DFT results

Compound; Space group; Functional; Result
ordered CdSnSb₀.₅P₁.₅; C2; r²SCAN+rVV10; "modulus of rigidity 27.5 GPa; elastic modulus 71.5 GPa; Poisson coefficient 0.30; crystallographic density D_x 5.16 g/cc; B 60.1 GPa; universal anisotropic index 0.71"
HfGeTe₃; Pnma; r²SCAN+rVV10; "modulus of rigidity 14.4 GPa; elastic modulus 35.5 GPa; Poisson coefficient 0.23; crystallographic density D_x 6.65 g/cc; B 20.5 GPa; universal anisotropic index 1.4"
yttrium scandium indium selenide Y₂ScIn₃Se₆; C2/m; r²SCAN+rVV10; "modulus of rigidity 26.0 GPa; elastic modulus 65.2 GPa; Poisson coefficient 0.25; crystallographic density D_x 5.33 g/cc; B 44.2 GPa; universal anisotropic index 0.70"
Ca3Ir4Ga4; I-43m; r2SCAN meta-GGA; "modulus of rigidity 43.6 GPa; elastic modulus 117 GPa; Poisson coefficient 0.34; crystallographic density D_x 8.77 g/cc; B 118 GPa; universal anisotropic index 0.00"
thorium palladium germanide ThPd₂Ge₂; I4/mmm; r2SCAN meta-GGA; "modulus of rigidity 48.7 GPa; elastic modulus 131 GPa; Poisson coefficient 0.34; crystallographic density D_x 10.4 g/cc; B 139 GPa; universal anisotropic index 0.23"
barium iridium oxide BaIrO₅; P1̄; r²SCAN+rVV10; "modulus of rigidity 32 GPa; elastic modulus 83 GPa"
Ag₂CaTeSe₄; Imma; r2SCAN meta-GGA; "modulus of rigidity 18.1 GPa; elastic modulus 49.1 GPa; Poisson coefficient 0.36; crystallographic density D_x 6.07 g/cc; B 56.5 GPa; universal anisotropic index 0.30"
CoSbTe; Pmn2₁; r2SCAN meta-GGA; "modulus of rigidity 72 GPa; elastic modulus 174 GPa"
(O2)Sb(Cl2)F6; P-1; r²SCAN+rVV10; "modulus of rigidity 4.8 GPa; elastic modulus 12.8 GPa; Poisson coefficient 0.34; crystallographic density D_x 3.17 g/cc; B 11.8 GPa; universal anisotropic index 11"
SmBi2O4Br; P4/mmm; r²SCAN+D4; "modulus of rigidity 42 GPa; elastic modulus 105 GPa"
magnesium iron platinum oxide Mg₂FePtO₆; R3; r²SCAN+U; "modulus of rigidity 77.8 GPa; elastic modulus 202 GPa; Poisson coefficient 0.30; crystallographic density D_x 6.28 g/cc; B 166 GPa; universal anisotropic index 0.06"
silver zinc iodide Ag₂ZnI₄; I4̄; r2SCAN meta-GGA; "modulus of rigidity 6.8 GPa; elastic modulus 17.9 GPa"